Computed values

r2SCAN+rVV10 run on Ce1 Cl2 Ge1 Nd1 [P3m1] (remark: 4f levels left out) finished: energy above hull = 0.0 meV/atom, density = 4.98 g/cm³, net moment without the 4f moments of Nd = 0.00 μB per formula unit